Crystal, Symmetry, Functional, Result
LuTiGe, P4/nmm, r2SCAN, imaginary part of the interband dielectric function at 0.5 eV 23; imaginary part of the interband dielectric function at 0.75 eV 20; imaginary part of the interband dielectric function at 1 eV 19; imaginary part of the interband dielectric function at 1.25 eV 20; imaginary part of the interband dielectric function at 1.5 eV 21; imaginary part of the interband dielectric function at 2 eV 16
YCoNiSi2, I-4m2, r2SCAN, imaginary part of the interband dielectric function at 0.5 eV 28; imaginary part of the interband dielectric function at 0.75 eV 31; imaginary part of the interband dielectric function at 1 eV 22; imaginary part of the interband dielectric function at 1.25 eV 16; imaginary part of the interband dielectric function at 1.5 eV 16; imaginary part of the interband dielectric function at 2 eV 11
orthorhombic SrLaIn6 intermetallic, "Pmm2, #25", r2SCAN, imaginary part of the interband dielectric function at 0.5 eV 82; imaginary part of the interband dielectric function at 0.75 eV 50; imaginary part of the interband dielectric function at 1 eV 47; imaginary part of the interband dielectric function at 1.25 eV 42; imaginary part of the interband dielectric function at 1.5 eV 30; imaginary part of the interband dielectric function at 2 eV 24
Y2Ni2Ag, P4/mbm, r2SCAN, imaginary part of the interband dielectric function at 3 eV 9.8; imaginary part of the interband dielectric function at 5 eV 4.6
tetragonal In5Bi3 intermetallic, "I4/mcm, #140", r2SCAN+rVV10, imaginary part of the interband dielectric function at 0.5 eV 187; imaginary part of the interband dielectric function at 0.75 eV 146; imaginary part of the interband dielectric function at 1 eV 101; imaginary part of the interband dielectric function at 1.25 eV 71; imaginary part of the interband dielectric function at 1.5 eV 54; imaginary part of the interband dielectric function at 2 eV 26
monoclinic Sr5Zn5Ga2 intermetallic, "C2/m, #12", r2SCAN, imaginary part of the interband dielectric function at 3 eV 6.7; imaginary part of the interband dielectric function at 5 eV 3.2
tetragonal AsCa2Ge3Ir4, "P-4m2, #115", r2SCAN, imaginary part of the interband dielectric function at 3 eV 9.2; imaginary part of the interband dielectric function at 5 eV 6.0
Ba2PtInO6, Fm-3m, r2SCAN, imaginary part of the interband dielectric function at 0.5 eV 2.2; imaginary part of the interband dielectric function at 0.75 eV 0.41; imaginary part of the interband dielectric function at 1 eV 0.36; imaginary part of the interband dielectric function at 1.25 eV 0.57; imaginary part of the interband dielectric function at 1.5 eV 1.1; imaginary part of the interband dielectric function at 2 eV 2.0
tetragonal Sr2Mg intermetallic, "P4/mmm, #123", r2SCAN, imaginary part of the interband dielectric function at 3 eV 3.6; imaginary part of the interband dielectric function at 5 eV 1.3
tetragonal yttrium zirconium silicide YZr2Si2, "P4/mbm, #127", r2SCAN, imaginary part of the interband dielectric function at 0.5 eV 54; imaginary part of the interband dielectric function at 0.75 eV 38; imaginary part of the interband dielectric function at 1 eV 31; imaginary part of the interband dielectric function at 1.25 eV 20; imaginary part of the interband dielectric function at 1.5 eV 17; imaginary part of the interband dielectric function at 2 eV 19
tetragonal BaLa2Zn3 intermetallic, "P4/mmm, #123", r2SCAN, imaginary part of the interband dielectric function at 3 eV 6.3; imaginary part of the interband dielectric function at 5 eV 4.6
Zr2Tc, Cmcm, r2SCAN, imaginary part of the interband dielectric function at 0.5 eV 57; imaginary part of the interband dielectric function at 0.75 eV 44; imaginary part of the interband dielectric function at 1 eV 31; imaginary part of the interband dielectric function at 1.25 eV 27; imaginary part of the interband dielectric function at 1.5 eV 23; imaginary part of the interband dielectric function at 2 eV 22
tetragonal iron aluminum germanide Fe2AlGe, "P4/mmm, #123", r2SCAN, imaginary part of the interband dielectric function at 3 eV 14; imaginary part of the interband dielectric function at 5 eV 10
hexagonal Nd3MnBi5 intermetallic, "P63/mcm, #193", r2SCAN+rVV10, imaginary part of the interband dielectric function at 0.5 eV 64; imaginary part of the interband dielectric function at 0.75 eV 41; imaginary part of the interband dielectric function at 1 eV 21; imaginary part of the interband dielectric function at 1.25 eV 21; imaginary part of the interband dielectric function at 1.5 eV 23; imaginary part of the interband dielectric function at 2 eV 22
rhombohedral YRh2IrGa4 intermetallic, "R-3m, #166", r2SCAN, imaginary part of the interband dielectric function at 0.5 eV 27; imaginary part of the interband dielectric function at 0.75 eV 19; imaginary part of the interband dielectric function at 1 eV 30; imaginary part of the interband dielectric function at 1.25 eV 25; imaginary part of the interband dielectric function at 1.5 eV 21; imaginary part of the interband dielectric function at 2 eV 17
orthorhombic YPtAl intermetallic, "Pnma, #62", r2SCAN, imaginary part of the interband dielectric function at 3 eV 10; imaginary part of the interband dielectric function at 5 eV 7.2